{"compound": "HfZr2GeC4", "space_group": "P3m1, No. 156", "method": "PET-OMAD-S (machine-learned potential)", "lowest optical phonon at the zone centre (negative if imaginary) [cm⁻¹]": 51.96, "mean lattice thermal conductivity at 300 K [W/(m K)]": 29.95, "lattice thermal conductivity across the c axis at 300 K [W/(m K)]": 37.73, "lattice thermal conductivity along the c axis at 300 K [W/(m K)]": 14.41, "mean lattice thermal conductivity at 300 K with a single isotope of each element [W/(m K)]": 34.37}
{"compound": "Ni4GaAl3", "space_group": "R3", "method": "r2SCAN meta-GGA", "shear modulus [GPa]": 85.9, "Young's modulus [GPa]": 220, "Poisson ratio": 0.28, "density [g/cm³]": 6.65, "hydrostatic bulk modulus [GPa]": 170, "universal anisotropy index": 0.09}
{"compound": "Rh2HfSn", "space_group": "I4/mmm, No. 139", "method": "r2SCAN meta-GGA", "colour CIELAB (L*)": 78, "colour CIELAB (a*)": -3, "colour CIELAB (b*)": -1, "colour CIELAB (C*)": 3}
{"compound": "Zr2V3Bi", "space_group": "P63/mmc, No. 194", "system": "double counting: fixed, bands: pbesol, kelvin: 600", "method": "PBEsol+DMFT at 600 K with a fixed double counting, paramagnetic", "paramagnet's gap by DMFT [eV]": 0.0, "paramagnet's largest lasting local moment along one axis by DMFT [μB]": 0.38, "largest instantaneous local moment along one axis by DMFT [μB]": 1.97}
{"compound": "C22H4F8O2", "space_group": "P-1, No. 2", "method": "r²SCAN+rVV10", "electrons per atom (filled shells, F 2p)": 5.2, "band centre from the valence band top (filled shells, F 2p) [eV]": -6.52}
{"compound": "osmium hexafluoride", "space_group": "Pnma, No. 62", "method": "r²SCAN+rVV10", "largest spin moment within a sphere [μB]": 0.87, "best other order less best altermagnet [meV per magnetic atom]": -6.9}
{"compound": "PbInI2Cl", "space_group": "Cmcm, No. 63", "method": "r²SCAN+rVV10", "field gradient Vzz (I) [×10²¹ V/m²]": -16.9, "field gradient's asymmetry (I)": 0.02, "quadrupole coupling size (I) [MHz]": 282, "highest NQR line (I) [MHz]": 84.4, "field gradient Vzz (Cl) [×10²¹ V/m²]": 4.55, "field gradient's asymmetry (Cl)": 0.44}
{"compound": "VCoGe", "space_group": "Pnma", "system": "-1% biaxial strain in the (100) plane", "method": "r2SCAN meta-GGA", "lattice constant a [Å]": 6.083, "lattice constant b [Å]": 3.595, "lattice constant c [Å]": 6.832, "density [g/cm³]": 8.112, "mean distance to the nearest neighbour [Å]": 2.362, "shortest distance from Ge to its first shell of neighbours [Å]": 2.280}